Simulation summary

Compound	Space group	Functional	Total energy with respect to the I4/mmm structure [meV/atom]
RbCuS	Cmcm, No. 63	PBEsol	-22.23